Zr₃GeO₈ (I4̄2m, tetragonal) was studied in r2SCAN+rVV10, where its unit cell volume equals 262.1 Å³ and its number of atoms in the cell equals 24.